Computed values

* monoclinic Lu1 O4 W1 (space group P2/c, monoclinic): PBEsol softest optical mode frequency at q = 0 (negative if unstable) 78.20 cm^-1
* orthorhombic Zn1 Zr3 (space group Pmm2, orthorhombic): PBEsol softest optical mode frequency at q = 0 (negative if unstable) 20.92 cm^-1
* ScHfMo4 (space group F-43m), at 10 GPa: PBEsol softest optical mode frequency at q = 0 (negative if unstable) 149.8 cm^-1
* tetragonal Fe1 Pd1 Sc2 (space group P4/mmm, tetragonal): r2SCAN softest optical mode frequency at q = 0 (negative if unstable) 145.2 cm^-1
* rutile SnO2 (space group P42/mnm): rigid-ion Morse (force field) softest optical mode frequency at q = 0 (negative if unstable) 171.4 cm^-1
* rhombohedral F (fluorine) (space group R-3m, rhombohedral), at 4.5 GPa: BLYP+D3 softest optical mode frequency at q = 0 (negative if unstable) 92.72 cm^-1
* hexagonal Ge1 Nb1 Pt1 (space group P63mc, hexagonal): PET-OMAD-S (machine-learned potential) softest optical mode frequency at q = 0 (negative if unstable) 82.26 cm^-1
* rhombohedral Al3 Ga2 P2 Sb3 (space group R3m, rhombohedral), at 3 GPa: PBEsol softest optical mode frequency at q = 0 (negative if unstable) 33.12 cm^-1
* trigonal In2 La3 Si1 (space group P-3m1, trigonal): HSE06 softest optical mode frequency at q = 0 (negative if unstable) 56.38 cm^-1
* rhombohedral As2 Ga5 N2 Sb1 (space group R3m, rhombohedral), biaxial ε∥ = +1%, (0001) plane: r2SCAN softest optical mode frequency at q = 0 (negative if unstable) 39.82 cm^-1
* triclinic C2H7N3O2 (space group P-1, triclinic), at 2 GPa: PET-OMAD-S+D3(BJ) (machine-learned potential) softest optical mode frequency at q = 0 (negative if unstable) 74.87 cm^-1
* trigonal ordered Mg0.25Zn0.75Te (space group P3m1, trigonal): BLYP softest optical mode frequency at q = 0 (negative if unstable) 25.26 cm^-1
* tetragonal Ge2 Nb1 Ta2 Zr1 (space group I4mm, tetragonal): r2SCAN softest optical mode frequency at q = 0 (negative if unstable) 103.2 cm^-1
* Ga2Al4N3As3 (space group P3m1): PET-OMAD-S (machine-learned potential) softest optical mode frequency at q = 0 (negative if unstable) 33.40 cm^-1
* hexagonal Ge1 Na1 Sb1 (space group P63mc, hexagonal): r2SCAN softest optical mode frequency at q = 0 (negative if unstable) 32.92 cm^-1
* monoclinic Br2 I2 In2 Pb1 (space group C2/m, monoclinic), +2.4% equibiaxial strain in (100), other strain components zero: r2SCAN softest optical mode frequency at q = 0 (negative if unstable) 19.04 cm^-1, average high-frequency dielectric constant 5.511, orientationally averaged refractive index in the long-wavelength limit 2.348